{"formula": "TlAgSe", "sg": "No. 129", "xc": "HSE06", "unit cell volume (Z = 2) [Å³]": 158.9}
{"formula": "aluminum nitride", "sg": "No. 225", "xc": "RPBE", "unit cell volume (8 atoms) [Å³]": 68.10}
{"formula": "LaZnSbO", "sg": "No. 166", "xc": "r2SCAN", "unit cell volume (hexagonal axes) [Å³]": 530.6, "number of atoms in the cell": 24, "volume per atom [Å³]": 22.11}
{"formula": "K2Ca4Si8O21", "sg": "No. 2", "xc": "r2SCAN", "unit cell volume (Z = 1) [Å³]": 480.9}
{"formula": "LaTaSbO", "sg": "No. 129", "xc": "r2SCAN", "unit cell volume (Z = 2) [Å³]": 172.2}
{"formula": "Na4In3GaS8", "sg": "No. 166", "xc": "r2SCAN", "unit cell volume (hexagonal axes) [Å³]": 979.2, "number of formula units Z": 3}
{"formula": "BaPt5", "sg": "P6/mmm", "xc": "HSEsol+SOC", "unit cell volume (Z = 1) [Å³]": 112.0}
{"formula": "cubic zirconium oxysulfide", "xc": "SevenNet-l3i5 (machine-learned potential)", "unit cell volume (12 atoms) [Å³]": 191.9, "volume per atom [Å³]": 15.99}
{"formula": "KMg4Bi3", "sg": "No. 123", "xc": "PET-MAD-S 1.6+D3(BJ) (machine-learned potential)", "unit cell volume (8 atoms) [Å³]": 250.3}
{"formula": "ordered Ge0.5Si0.5", "sg": "No. 45", "xc": "r²SCAN+rVV10+SOC", "unit cell volume [Å³]": 310.6, "number of atoms in the cell": 16}
{"formula": "Cs2CdPbF6", "sg": "Fm-3m", "xc": "PBEsol+D3", "unit cell volume [Å³]": 783.0, "number of atoms in the cell": 40, "volume per atom [Å³]": 19.58}
{"formula": "ordered CdSe0.8Te0.2", "sg": "No. 160", "xc": "Stillinger-Weber (force field)", "unit cell volume (hexagonal axes, 30 atoms) [Å³]": 865.7}